cubic V₆SnGe [Pm3̄, cubic], Va_Ge (q = 0), 32-atom supercell, referenced to the pure elements
functional: HSE06 hybrid DFT
remark: doubtful: it includes the strain energy of another functional's geometry
ΔEf: 5.48 eV

BaSnF4 [R-3m]
functional: r2SCAN meta-GGA
electron effective mass in the ab plane: 0.77 m_0
me*[001]: 0.47 m_0

orthorhombic IrGe₄ [Ccce, orthorhombic]
functional: r2SCAN meta-GGA
DOS(EF) (with SOC): 0.22 per eV per atom

tetragonal La₂Y₂CBi₂ [I4/mmm, tetragonal]
functional: r²SCAN+rVV10
C11: 129 GPa
C12: 31.7 GPa
C13: 38.4 GPa
C33: 119 GPa
C44: 14.2 GPa
C66: 60.1 GPa

orthorhombic Li₄Pr₃Ge₄ [Immm, orthorhombic]
functional: r2SCAN meta-GGA
shear modulus μ: 46.6 GPa
modulus of elasticity in tension: 111 GPa
Poisson's coefficient ν: 0.19
crystallographic density Dx: 5.41 g cm⁻³
B: 59.4 GPa
A^U: 0.35

hexagonal Ba₅In₂Al₂IrO₁₃Cl [P6₃/mmc, hexagonal]
functional: r2SCAN meta-GGA
energy above the convex hull: 0.0 meV/atom
cohesion energy: 5.41 eV atom⁻¹
crystallographic density Dx: 6.19 g cm⁻³
formation enthalpy with spin-orbit coupling: -2.594 eV atom⁻¹

InGaBi [P21/m]
functional: r²SCAN+rVV10
optical dielectric constant (real part, 633 nm): -32
imaginary permittivity ε″ at 633 nm: 30

Ag2SeS3 [Cc]
functional: r2SCAN meta-GGA
bulk elastic modulus: 31 GPa

monoclinic SnS₂O₆F₂ [P2₁/c, monoclinic], (1 1 0) face
functional: r2SCAN meta-GGA
E_surf: 0.16 J/m2

hexagonal MoCoP [P6̄2m, hexagonal]
functional: r2SCAN meta-GGA
C11: 463 GPa
C12: 188 GPa
C13: 175 GPa
C33: 414 GPa
C44: 151 GPa

Ni2Pd8Al [C2/m]
functional: r2SCAN meta-GGA
Drude plasma energy ħΩ_p: 3.98 eV
root-mean-square Fermi velocity: 3.32 ×10⁵ m/s
electrical resistivity times electron MFP: 13.9 ×10⁻¹⁶ Ω m²
lowest Drude plasma frequency: 3.75 eV
ωp,max: 4.28 eV
figure of merit ρλ along the optimal transport axis: 13.6 ×10⁻¹⁶ Ω m²

triclinic Si₂As₂O₇ [P1̄, triclinic]
functional: r²SCAN+rVV10
first-neighbor distance r(Si–O): 1.61 angstrom
first-neighbor distance r(As–O): 1.76 angstrom

CaPdTe [P63mc]
functional: r2SCAN meta-GGA
volume-normalised absorption cross-section of a small spherical particle in water over 400–700 nm: 10 μm²/μm³
volume-normalised absorption cross-section of a small spherical particle in water over 700–1350 nm: 1.4 μm²/μm³

trigonal NaMnNpBr₆ [P3̄1c, trigonal]
functional: r²SCAN+U+rVV10
Mn-site μ_spin magnitude (incl. SOC): 4.56 μ_B
Np-site μ_spin magnitude (incl. SOC): 3.62 μ_B

sulvanite-type Cu₃TaTe₄, p-type conduction
functional: HSE06 + spin-orbit coupling
thermoelectric power (TEP) at 300 K with doping of 1e+18 per cubic centimetre: 442 μV K⁻¹
thermoelectric power (TEP) at 300 K with doping of 1e+19 per cubic centimetre: 250 μV K⁻¹
thermoelectric power (TEP) at 300 K with doping of 1e+20 per cubic centimetre: 98 μV K⁻¹
thermoelectric power (TEP) at 300 K with doping of 1e+21 per cubic centimetre: 35 μV K⁻¹

rhombohedral CaUAs₂ [R3̄m, rhombohedral]
functional: r²SCAN+rVV10
energy above the convex hull: 0.0 meV/atom
cohesion energy: 4.87 eV atom⁻¹
crystallographic density Dx: 6.87 g cm⁻³
formation enthalpy with spin-orbit coupling: -1.288 eV atom⁻¹